compound; space group; method; result
C32H16GeI4N8; P-1; r²SCAN+rVV10; "energy above the convex hull 242 meV/atom; E_coh 5.41 eV/atom; D_calc 2.40 g/cm³; ΔEf with SOC 0.036 eV/atom"
Ra2MnB6O12; R-3; r²SCAN+U; "energy above the convex hull 0.0 meV/atom; D_calc 4.93 g/cm³; ΔEf with SOC -2.820 eV/atom"